Simulation summary

Formula; Symmetry; Case; Theory; Remark; Result
anatase titanium dioxide; -; Zn_Ti center, site fraction 1/10; GGA-PBEsol; -; "M_tot per cell 2 Bohr magnetons; maximum spin magnetic moment on a single atom 0.145 Bohr magnetons"
SrGeF6; R-3m; -; GGA-PBEsol; -; E_f -3.1 eV per atom
NaBC6H3F5; P2_1, #4; holes; HSE06 with spin–orbit coupling; -; "maximum PF/τ at room temperature 13 ×10¹⁰ W/(m K² s); maximum PF/τ at 600 K 17 ×10¹⁰ W/(m K² s); maximum PF/τ at 900 K 16 ×10¹⁰ W/(m K² s)"
Zn2Ge2AsP3; C2, #5; 600 K; r²SCAN; -; "cutoff frequency for 50% of the phonon heat transport 49 cm-1; cutoff frequency for 90% of the phonon heat transport 106 cm-1"
Ag2CdSnSe3S; Cm, #8; In_Cd center; HSE; -; "ε(+1/0) − Ev 0.81 eV; donor ionization energy (+1/0) 0.01 eV"
LuCuO3; Pnma, #62; -; r²SCAN with spin–orbit coupling; -; "spin-orbit-induced spin splitting in the valence band 0.00 meV; spin-splitting parameter α of the valence band 0.00 eV Å; spin splitting of the conduction band 0.00 meV; spin-splitting coefficient α for conduction electrons 0.00 eV Å"
C49 ZrSi2(010)/cubic La2Hf2O7(110) interface; -; -; r²SCAN+rVV10; this method failed a lab check: work of separation; work of separation 1.78 J m⁻²
RbCuO2; Cmcm; -; r²SCAN; -; "ω_max 719 cm-1; highest LO phonon frequency at Γ 719 cm-1; mean phonon frequency 304 cm-1; Debye temperature ΘD based on the mean phonon frequency ⟨ω⟩ 584 K; largest gap in the vibrational density of states (VDOS) 103 cm-1; zero-point energy 56.6 meV per atom"
barium hexafluorotitanate; R-3m, #166; Ta_Ti center; r²SCAN with HSE06 band edges; "further charges may be stable; Its formation energy is below zero at every Fermi level, so either the crystal takes up this defect in bulk, or a competing phase that would limit it isn't listed"; 300 K emission peak width (FWHM) for capture of a VBM hole by the 0 charge state 0.73 eV
Pd5Sn7; I4mm, #107; -; r²SCAN; -; "plasma frequency ωp 3.68 eV; rms band velocity at the Fermi level 5.95 ×10⁵ m/s; ρ·λ 23.3 ×10⁻¹⁶ Ω m²; minimum unscreened plasma frequency 3.38 eV; Drude plasma energy (maximum over directions) 4.23 eV; resistivity–mean free path product along the best axis 18.7 ×10⁻¹⁶ Ω m²"
C10H12Nd2O14; P-1, #2; -; r²SCAN+rVV10; 4f levels left out; "∂Eg/∂p -4.0 meV/GPa; theoretical slope of Eg versus the natural logarithm of volume 0.12 eV; theoretical dE_g^dir/d ln V 0.13 eV; bulk modulus of elasticity 30.7 GPa"
anti-PbO-type cobalt(II) selenide; -; (0 0 1) slab, top layer Se, then 2 Co; r²SCAN+rVV10; -; "work of cleavage 30.5 meV/Å²; half the trace of the surface stress tensor (tensile positive) 0.1 N/m"
Pb5Se4Te; R-3m; +2% biaxial strain in the (0001) plane, other dimensions held; GGA-PBEsol; -; theoretical energy band gap 0.3 eV
BaCaAs2; P-6m2, #187; 300 K; r²SCAN+rVV10; -; "frequency ω at which the normalized cumulative κL of 100 nm grains reaches 50% 61 cm-1; frequency ω at which the normalized cumulative κL of 100 nm grains reaches 90% 102 cm-1"
Ta2CrFe3; R-3m, #166; -; r²SCAN; metallic, and in good metals electrons carry most of the heat; "B/G 1.95; longitudinal elastic wave velocity (vl) 5.28 km s⁻¹; shear-wave speed cs 2.91 km s⁻¹; average speed of sound 3.25 km s⁻¹; θD 407 K; minimum phonon thermal conductivity 1.1 W m⁻¹ K⁻¹"
AgIr5S8; F-43m; -; r²SCAN; -; Fermi-level density of states 0.42 per eV per atom